First-principles data

Crystal  Space group  System  Theory  Result  expt.
B2 AlLi  -  -  PBEsol  density 1.86 g/cm³; density of states at the Fermi level 0.24 per eV per atom  AlLi (δ, cubic, Fd-3m): density = 1.725 g/cm³
CoSmSi2  Cmcm  -  r2SCAN  density 6.61 g/cm³; decomposition energy (negative if stable) 6 meV atom⁻¹; density of states at the Fermi level 0.46 per eV per atom  -
Mn3O10P2  P-1  -  r2SCAN+U  density 3.83 g/cm³  -
SnInAu2  P-6m2  -  PBEsol  density 11.81 g/cm³; unit cell dimension a 4.273 Å; average In-site bond length (6 nearest neighbors) 2.831 Å  -
InAg2TlTe4  I-42m  -  r2SCAN+rVV10  density 6.39 g/cm³; decomposition energy (negative if stable) 55 meV atom⁻¹; cohesive energy per atom 2.88 eV/atom  -
CuLuSe2  Pnma  -  r2SCAN+D4  density 7.44 g/cm³; decomposition energy (negative if stable) 21 meV atom⁻¹  CuLuSe2 (trigonal, P-3): density = 7.35 g/cm³ (X-ray)
FeHg3Se4  R3m  -  r2SCAN  density 7.29 g/cm³; decomposition energy (negative if stable) 58 meV atom⁻¹; cohesive energy per atom 2.26 eV/atom; density of states at the Fermi level 0.04 per eV per atom  -
Sn2SeCl2  P-3m1  -  r2SCAN+rVV10  density 4.54 g/cm³; decomposition energy (negative if stable) 93 meV atom⁻¹; cohesive energy per atom 3.28 eV/atom  -
Hg2SCN  C2/m  -  r2SCAN+D4  density 6.89 g/cm³; decomposition energy (negative if stable) 327 meV atom⁻¹  -
dolomite-type SrSnB2O6  R-3  -  r2SCAN  density 4.51 g/cm³; decomposition energy (negative if stable) -17 meV atom⁻¹; cohesive energy per atom 6.07 eV/atom  -
Ni3Sr2F12  R-3  -  r2SCAN+U  density 4.33 g/cm³; decomposition energy (negative if stable) 18 meV atom⁻¹  -
ScNaSe2  R-3m  -  r2SCAN+rVV10  density 4.16 g/cm³; decomposition energy (negative if stable) -144 meV atom⁻¹; cohesive energy per atom 4.53 eV/atom  -
SrEuC2O6  P3m1  -  r2SCAN  density 4.62 g/cm³; decomposition energy (negative if stable) 35 meV atom⁻¹; cohesive energy per atom 6.02 eV/atom  -
NiCs2F6  Fm-3m  -  r2SCAN  density 4.14 g/cm³; decomposition energy (negative if stable) -119 meV atom⁻¹; cohesive energy per atom 3.76 eV/atom  -
NaCuSO4F  C2/c  -  r2SCAN  density 3.59 g/cm³; decomposition energy (negative if stable) -8 meV atom⁻¹; cohesive energy per atom 4.21 eV/atom  -
CuRbS  P6_3/mmc  -  r2SCAN+rVV10  density 4.39 g/cm³; cohesive energy per atom 3.49 eV/atom  -
AuPtAc  P-6m2  -  r2SCAN  density 13.51 g/cm³; cohesive energy per atom 5.21 eV/atom; density of states at the Fermi level 0.47 per eV per atom  -
NaGeBr3  R3c  -  r2SCAN+rVV10  density 3.58 g/cm³; decomposition energy (negative if stable) 21 meV atom⁻¹; cohesive energy per atom 2.97 eV/atom  -
CaCoC  P42/mmc  -  r2SCAN  density 3.76 g/cm³; cohesive energy per atom 4.73 eV/atom; density of states at the Fermi level 0.02 per eV per atom  -
AlCoTh  Pnma  no spin  r2SCAN  density 9.31 g/cm³; cohesive energy per atom 5.11 eV/atom; density of states at the Fermi level 0.472 per eV per atom  -
K3TlF4  Pm-3m  -  r2SCAN  density 4.21 g/cm³; decomposition energy (negative if stable) 17 meV atom⁻¹; cohesive energy per atom 3.67 eV/atom  -
In4MgNa2  I4/mmm  -  r2SCAN  density 5.02 g/cm³; cohesive energy per atom 2.11 eV/atom; density of states at the Fermi level 0.27 per eV per atom  -
TlSnS2  C2/m  -  r2SCAN  density 6.38 g/cm³; decomposition energy (negative if stable) 62 meV atom⁻¹; cohesive energy per atom 3.25 eV/atom; density of states at the Fermi level 0.44 per eV per atom  -
Sm2Mg3Cd  R-3m  -  r2SCAN  density 5.25 g/cm³; decomposition energy (negative if stable) 5 meV atom⁻¹; density of states at the Fermi level 0.87 per eV per atom  -